Computed values

| Formula | Symmetry | Method | Result |
|---|---|---|---|
| RuSiZr | Pnma | DFT (LDA) | unit-cell volume (12 atoms) 185.7 Å³ |
| Mo4Cu3 | Fmmm | DFT (PBEsol) | cell volume 382.7 Å³; number of formula units Z 4; volume per atom 13.67 Å³ |